First-principles data

r2SCAN run on Cd2P3Cl (space group C2/c) finished: electrons per atom (filled shells, Cd 4d) = 10, band centre from the valence band top (filled shells, Cd 4d) = -8.47 eV, electrons per atom (filled shells, P 3p) = 3.8, electrons per atom (filled shells, Cl 3p) = 5.7, band centre from the valence band top (filled shells, Cl 3p) = -3.11 eV
r2SCAN+U run on TiSnNbO6 (space group P-31c) finished: electrons per atom (filled shells, Ti 3d) = 2.0, band centre from the Fermi level (filled shells, Ti 3d) = -5.61 eV, electrons per atom (filled shells, Sn 5s) = 0.9, band centre from the Fermi level (filled shells, Sn 5s) = -7.63 eV, electrons per atom (filled shells, Sn 5p) = 0.9, band centre from the Fermi level (filled shells, Sn 5p) = -7.22 eV
r2SCAN run on PtCuZn6 (space group R-3m) finished: electrons per atom (filled shells, Pt 5d) = 9.4, band centre from the Fermi level (filled shells, Pt 5d) = -3.78 eV, electrons per atom (filled shells, Cu 3d) = 9.8, band centre from the Fermi level (filled shells, Cu 3d) = -3.58 eV, electrons per atom (filled shells, Zn 3d) = 10, band centre from the Fermi level (filled shells, Zn 3d) = -8.05 eV
r2SCAN run on Y2MnFeSi2 (space group P-4m2) finished: electrons per atom (filled shells, Y 4d) = 2.2, band centre from the Fermi level (filled shells, Y 4d) = -2.10 eV, electrons per atom (filled shells, Mn 3d) = 5.7, band centre from the Fermi level (filled shells, Mn 3d) = -2.87 eV, electrons per atom (filled shells, Fe 3d) = 6.7, band centre from the Fermi level (filled shells, Fe 3d) = -2.60 eV
r2SCAN+rVV10 run on ZrAgKSe₃ (space group No. 63) finished: electrons per atom (filled shells, K 3p) = 6.0, band centre from the valence band top (filled shells, K 3p) = -14.17 eV, electrons per atom (filled shells, Ag 4d) = 9.7, band centre from the valence band top (filled shells, Ag 4d) = -4.55 eV, electrons per atom (filled shells, Zr 4d) = 2.7, electrons per atom (filled shells, Se 4p) = 4.8
r2SCAN run on Zn₃W₂V₄C₃ (space group No. 15) finished: electrons per atom (filled shells, V 3d) = 4.0, band centre from the Fermi level (filled shells, V 3d) = -2.61 eV, electrons per atom (filled shells, W 5d) = 5.0, band centre from the Fermi level (filled shells, W 5d) = -3.64 eV, electrons per atom (filled shells, Zn 3d) = 9.9, band centre from the Fermi level (filled shells, Zn 3d) = -7.21 eV
r2SCAN+rVV10 run on C13H14Cl2CoN2 (space group Imm2) finished: electrons per atom (filled shells, N 2p) = 4.0, band centre from the valence band top (filled shells, N 2p) = -6.71 eV, electrons per atom (filled shells, H 1s) = 0.6, band centre from the valence band top (filled shells, H 1s) = -6.24 eV, electrons per atom (filled shells, Co 3d) = 7.3, band centre from the valence band top (filled shells, Co 3d) = -2.03 eV
r2SCAN+rVV10 run on ZrGaTlBr₆ (space group No. 163) finished: electrons per atom (filled shells, Tl 6s) = 2.0, band centre from the valence band top (filled shells, Tl 6s) = -3.98 eV, electrons per atom (filled shells, Tl 6p) = 0.8, electrons per atom (filled shells, Ga 4s) = 1.9, band centre from the valence band top (filled shells, Ga 4s) = -2.85 eV, electrons per atom (filled shells, Ga 4p) = 1.0
r2SCAN run on Ir₄VMg₃ (space group No. 123) finished: electrons per atom (filled shells, V 3d) = 3.7, band centre from the Fermi level (filled shells, V 3d) = -3.07 eV, electrons per atom (filled shells, Ir 5d) = 8.4, band centre from the Fermi level (filled shells, Ir 5d) = -2.71 eV
r2SCAN run on RuNb₂Zr (space group No. 71) finished: electrons per atom (filled shells, Zr 4d) = 2.9, band centre from the Fermi level (filled shells, Zr 4d) = -2.43 eV, electrons per atom (filled shells, Nb 4d) = 4.2, band centre from the Fermi level (filled shells, Nb 4d) = -2.10 eV, electrons per atom (filled shells, Ru 4d) = 7.3, band centre from the Fermi level (filled shells, Ru 4d) = -2.82 eV
r2SCAN+rVV10 run on RaK₃I₄ (space group No. 194) finished: electrons per atom (filled shells, K 3p) = 6.0, band centre from the Fermi level (filled shells, K 3p) = -16.56 eV, electrons per atom (filled shells, I 5p) = 5.7, band centre from the Fermi level (filled shells, I 5p) = -5.01 eV
r2SCAN run on Y₅Ge₂Sb (space group No. 140) finished: electrons per atom (filled shells, Sb 5s) = 1.5, band centre from the Fermi level (filled shells, Sb 5s) = -9.93 eV, electrons per atom (filled shells, Sb 5p) = 3.8, band centre from the Fermi level (filled shells, Sb 5p) = -3.19 eV
r2SCAN run on Sc7Pd2Te2 (space group Imm2) finished: electrons per atom (filled shells, Te 5p) = 4.6, band centre from the Fermi level (filled shells, Te 5p) = -4.36 eV
r2SCAN run on Ru₄V₃Ti (space group No. 47) finished: electrons per atom (filled shells, Ti 3d) = 2.8, band centre from the Fermi level (filled shells, Ti 3d) = -3.05 eV, electrons per atom (filled shells, V 3d) = 3.8, band centre from the Fermi level (filled shells, V 3d) = -2.68 eV, electrons per atom (filled shells, Ru 4d) = 7.3, band centre from the Fermi level (filled shells, Ru 4d) = -3.48 eV
r2SCAN run on Pa₂Pb₂O₇ (space group No. 65) finished: electrons per atom (filled shells, Pa 5f) = 1.4, band centre from the valence band top (filled shells, Pa 5f) = -2.18 eV, electrons per atom (filled shells, O 2p) = 4.7, band centre from the valence band top (filled shells, O 2p) = -2.56 eV
r2SCAN run on La2Cu7Zn3 (space group P2/m) finished: electrons per atom (filled shells, La 5d) = 2.7, band centre from the Fermi level (filled shells, La 5d) = -2.30 eV, electrons per atom (filled shells, La 4f) = 0.2, band centre from the Fermi level (filled shells, La 4f) = -2.22 eV, electrons per atom (filled shells, Cu 3d) = 9.8, band centre from the Fermi level (filled shells, Cu 3d) = -3.08 eV